Computed values

pyrochlore Y2Mn2O7 (211)
functional: r²SCAN
valence band maximum below the vacuum level: 5.1 eV

RuSi2 in Cmce, (001) surface, ending in Ru over 2 Si, from the bulk band edges
functional: r²SCAN
valence band maximum below the vacuum level: 4.6 eV

RbGd2CuS4 (100) in Cmcm, terminated by RbGd2CuS4 over RbGd2CuS4, from the bulk band edges
functional: r²SCAN
valence band maximum below the vacuum level: 4.3 eV

sarabauite (CaSb10O10S6), (10-1) facet, terminated by Sb over S, from the bulk band edges
functional: r²SCAN
valence band maximum below the vacuum level: 5.1 eV

Ca5ZnO6 (010) in C2/m, 14.9 Å film
functional: r2SCAN+D3(BJ)
valence band maximum below the vacuum level: 3.5 eV

CaAgGe2O6 (010) in C2/c, terminated by 2 O over Ag, from the bulk band edges
functional: HSE
valence band maximum below the vacuum level: 7.5 eV

RhSnTe (010) in P21/c, 9.9 Å film
functional: HISS+SOC
remark: doubtful: the k-points may have missed a band edge, or a crossing of bands
valence band maximum below the vacuum level: 4.9 eV

BaCa2Te3 (10-11) in P-3m1, terminated by a half layer of Te over Ca, Te and Ba, from the bulk band edges
functional: HSE
valence band maximum below the vacuum level: 5.1 eV

FeAlN2 (120) in Pna21
functional: r²SCAN
valence band maximum below the vacuum level: 4.6 eV

Ca2SiF8 (110) in C2/m, terminated by F over Ca, from the bulk band edges
functional: HSE
valence band maximum below the vacuum level: 8.7 eV

SrTi(PO4)2 (101) in C2/m, terminated by 2 O over 2 O and P, from the bulk band edges
functional: r²SCAN
valence band maximum below the vacuum level: 7.9 eV

Sr2Al6O11 (010) in Pnnm, terminated by O over Al2O2, from the bulk band edges
functional: HSE
valence band maximum below the vacuum level: 7.4 eV

AuCuSeS3 (001) in P21/m, 22.9 Å film
functional: GGA-PBEsol
valence band maximum below the vacuum level: 5.0 eV

ordered Hf0.25Zr0.5Ti0.25S2, neutral V_S center (site 8 of 8) in a sheet, 36-atom cell
functional: HSE
remark: doubtful
valence band maximum below the vacuum level: 5.9 eV

CaVO3 (110) in P-1, terminated by O over O and Ca, from the bulk band edges
functional: HSE
valence band maximum below the vacuum level: 5.1 eV

UOS (100) in P4/nmm, 5.6 Å film
functional: r²SCAN
remark: doubtful: the cell isn't fully relaxed
valence band maximum below the vacuum level: 4.4 eV